Computed values

crystal & symmetry & functional & average distance from the V site to its 4 nearest neighbors [Å] \\
\hline
VPtS2Te2 & P2/m, No. 10 & r2SCAN+D3(BJ) & 2.386 \\